DFT results

Zr₅Ge₂Bi₂ in Cmce by r²SCAN => energy above the convex hull 0.0 meV per atom, cohesive energy per atom 5.25 eV/atom, electronic DOS g(E_F) 0.61 per eV per atom, band value of the electronic specific heat coefficient 13.05 mJ/(mol K²), crystal density 8.49 g cm⁻³, heat of formation with spin-orbit effects included -0.702 eV/atom
ordered Hf₂.₅Ti₂.₅Sn₃ in Amm2 by r²SCAN => energy above the convex hull 0.0 meV per atom, cohesive energy per atom 5.14 eV/atom, electronic DOS g(E_F) 0.58 per eV per atom, band value of the electronic specific heat coefficient 11.04 mJ/(mol K²), crystal density 9.49 g cm⁻³, heat of formation with spin-orbit effects included -0.467 eV/atom
Nb₆AuAl in Pm3̄ by r²SCAN => energy above the convex hull 20 meV per atom, cohesive energy per atom 5.88 eV/atom, electronic DOS g(E_F) 1.35 per eV per atom, band value of the electronic specific heat coefficient 25.44 mJ/(mol K²), crystal density 9.22 g cm⁻³, heat of formation with spin-orbit effects included -0.201 eV/atom
V₆PtGa₅ in Immm by r²SCAN => energy above the convex hull 0.0 meV per atom, cohesive energy per atom 4.42 eV/atom, electronic DOS g(E_F) 0.35 per eV per atom, band value of the electronic specific heat coefficient 9.8 mJ/(mol K²), crystal density 8.22 g cm⁻³, heat of formation with spin-orbit effects included -0.422 eV/atom
U₄Re₇Si₆ in Im3̄m by r²SCAN => energy above the convex hull 0.0 meV per atom, cohesive energy per atom 6.52 eV/atom, electronic DOS g(E_F) 0.51 per eV per atom, band value of the electronic specific heat coefficient 20.6 mJ/(mol K²), crystal density 14.48 g cm⁻³, heat of formation with spin-orbit effects included -0.526 eV/atom
NiCu₂ in Cmcm by r²SCAN => energy above the convex hull 47 meV per atom, cohesive energy per atom 4.10 eV/atom, electronic DOS g(E_F) 0.38 per eV per atom, band value of the electronic specific heat coefficient 2.70 mJ/(mol K²), crystal density 9.30 g cm⁻³
YAgZn₄ in F4̄3m by r²SCAN => energy above the convex hull 112 meV per atom, cohesive energy per atom 2.35 eV/atom, electronic DOS g(E_F) 0.50 per eV per atom, band value of the electronic specific heat coefficient 7.02 mJ/(mol K²), crystal density 7.42 g cm⁻³
Ba₂GeBi₅ in I4mm by r2SCAN+rVV10 => energy above the convex hull 136 meV per atom, cohesive energy per atom 3.13 eV/atom, electronic DOS g(E_F) 0.65 per eV per atom, band value of the electronic specific heat coefficient 12.16 mJ/(mol K²), crystal density 8.23 g cm⁻³, heat of formation with spin-orbit effects included -0.501 eV/atom
MnTi₃S₆ in R3̄ by r²SCAN => energy above the convex hull 0.0 meV per atom, cohesive energy per atom 5.01 eV/atom, electronic DOS g(E_F) 0.44 per eV per atom, band value of the electronic specific heat coefficient 10.5 mJ/(mol K²), crystal density 3.54 g cm⁻³ [measured: Mn0.3333TiS2 (alloy): Sommerfeld coefficient 90 mJ/(mol K²)]
Ni₉IrZn₂ in P4/mmm by r²SCAN => energy above the convex hull 12 meV per atom, cohesive energy per atom 4.40 eV/atom, electronic DOS g(E_F) 0.78 per eV per atom, band value of the electronic specific heat coefficient 22.0 mJ/(mol K²), crystal density 10.51 g cm⁻³, heat of formation with spin-orbit effects included -0.079 eV/atom
ZrCrP in Pnma by r²SCAN => energy above the convex hull 21 meV per atom, cohesive energy per atom 5.20 eV/atom, electronic DOS g(E_F) 0.26 per eV per atom, band value of the electronic specific heat coefficient 1.86 mJ/(mol K²), crystal density 6.27 g cm⁻³
Ni₂TiGe in P6₃/mmc by r²SCAN => energy above the convex hull 44 meV per atom, cohesive energy per atom 5.01 eV/atom, electronic DOS g(E_F) 0.80 per eV per atom, band value of the electronic specific heat coefficient 7.56 mJ/(mol K²), crystal density 7.65 g cm⁻³
Zr₁₁Ni₄Au₉ in Cmmm by r²SCAN => energy above the convex hull 9 meV per atom, cohesive energy per atom 5.25 eV/atom, electronic DOS g(E_F) 0.50 per eV per atom, band value of the electronic specific heat coefficient 28.3 mJ/(mol K²), crystal density 11.35 g cm⁻³, heat of formation with spin-orbit effects included -0.611 eV/atom
Sr₅Zn₂Bi in I4/mcm by r²SCAN => energy above the convex hull 24 meV per atom, cohesive energy per atom 2.21 eV/atom, electronic DOS g(E_F) 0.71 per eV per atom, band value of the electronic specific heat coefficient 13.44 mJ/(mol K²), crystal density 4.45 g cm⁻³, heat of formation with spin-orbit effects included -0.429 eV/atom
Pd5AgAu2 in Pbam by r²SCAN => energy above the convex hull 2 meV per atom, cohesive energy per atom 3.85 eV/atom, electronic DOS g(E_F) 0.70 per eV per atom, band value of the electronic specific heat coefficient 13.28 mJ/(mol K²), crystal density 13.58 g cm⁻³, heat of formation with spin-orbit effects included -0.083 eV/atom
Sc₄Cu₂ZnGa in R3̄m by r²SCAN => energy above the convex hull 10 meV per atom, cohesive energy per atom 3.93 eV/atom, electronic DOS g(E_F) 0.63 per eV per atom, band value of the electronic specific heat coefficient 11.84 mJ/(mol K²), crystal density 5.15 g cm⁻³